First-principles data

Ca5(BO3)3F in Cm, N on O's site, site 4b at 0.43 0.23 0.24 by r²SCAN with HSE06 band edges -> zero-phonon line (ZPL) for electron capture at q = 0 3.35 eV, Franck-Condon shift d_FC for capture of an electron by a center of charge 0 1.47 eV, mean energy of the phonons coupled to electron capture by a center of charge 0 73 meV, classical ΔE_b for nonradiative electron capture at charge 0 0.60 eV, vertical emission energy for radiative electron capture by the 0 state 1.88 eV, emission bandwidth at 300 K for electron capture by a center of charge 0 0.82 eV
weberite-type TaLa3O7 in #63, vacancy on the O sublattice, site 16h at 0.12 0.32 0.53 by r²SCAN with HSE06 band edges (remark: further charges may be stable; By its imaginary polar vibration the perfect crystal would distort at 0 K, and these numbers are for the undistorted form) -> 0–0 transition energy for hole capture starting from charge state +1 4.13 eV, d_FC (hole capture, initial charge state +1) 1.20 eV, average phonon energy for hole capture in charge state +1 46 meV, lower bound on the Huang–Rhys factor S for hole capture in charge state +1 25.9, classical NMP hole-capture barrier (initial charge state +1) 1.79 eV, E_em (radiative h⁺ capture, initial charge +1) 2.93 eV
ordered Mg0.25Zn0.75O in #31, substitutional Li impurity at the Zn site, site 4b at 0.25 0.33 0.5 by r²SCAN with HSE06 band edges (remark: further charges may be stable) -> zero-phonon line (ZPL) for electron capture at q = 0 2.40 eV, Franck-Condon shift d_FC for capture of an electron by a center of charge 0 0.69 eV, mean energy of the phonons coupled to electron capture by a center of charge 0 50 meV, Huang–Rhys factor (lower bound) for electron capture in the 0 charge state 13.7, classical ΔE_b for nonradiative electron capture at charge 0 1.05 eV, vertical emission energy for radiative electron capture by the 0 state 1.70 eV
LiCl·H2O in Cmcm, interstitial O by r²SCAN with HSE06 band edges -> zero-phonon line (ZPL) for electron capture at q = 0 3.67 eV, Franck-Condon shift d_FC for capture of an electron by a center of charge 0 3.97 eV
RbDyS2 in R-3m, Dy vacancy by r²SCAN+rVV10 with HSE06 band edges (remark: further charges may be stable) -> zero-phonon line (ZPL) for electron capture at q = -2 1.60 eV, Franck-Condon shift d_FC for capture of an electron by a center of charge -2 0.55 eV, mean energy of the phonons coupled to electron capture by a center of charge -2 22 meV, Huang–Rhys factor (lower bound) for electron capture in the -2 charge state 25.5, classical ΔE_b for nonradiative electron capture at charge -2 0.49 eV, vertical emission energy for radiative electron capture by the -2 state 1.04 eV
ordered Cd0.8Zn0.2S in #160, antisite S on the Zn sublattice by r²SCAN with HSE06 band edges -> zero-phonon line (ZPL) for electron capture at q = +1 1.55 eV, Franck-Condon shift d_FC for capture of an electron by a center of charge +1 0.45 eV, mean energy of the phonons coupled to electron capture by a center of charge +1 23 meV, classical ΔE_b for nonradiative electron capture at charge +1 0.68 eV, vertical emission energy for radiative electron capture by the +1 state 1.10 eV, emission bandwidth at 300 K for electron capture by a center of charge +1 0.37 eV
TiMg3SrN4 in #88, substitutional Al impurity at the Mg site, site 16f at 0.02 0.41 0.06 by r²SCAN with HSE06 band edges -> 0–0 transition energy for hole capture starting from charge state 0 3.18 eV, d_FC (hole capture, initial charge state 0) 0.61 eV, average phonon energy for hole capture in charge state 0 60 meV, lower bound on the Huang–Rhys factor S for hole capture in charge state 0 10.1, classical NMP hole-capture barrier (initial charge state 0) 2.73 eV, E_em (radiative h⁺ capture, initial charge 0) 2.58 eV
Li8TaNb7O24 in R3, F on O's site, site 9b at 0.02 0.67 0.22 by r²SCAN with HSE06 band edges (remark: further charges may be stable) -> 0–0 transition energy for hole capture starting from charge state 0 4.24 eV, d_FC (hole capture, initial charge state 0) 0.79 eV, average phonon energy for hole capture in charge state 0 85 meV, lower bound on the Huang–Rhys factor S for hole capture in charge state 0 9.2, classical NMP hole-capture barrier (initial charge state 0) 3.77 eV, E_em (radiative h⁺ capture, initial charge 0) 3.45 eV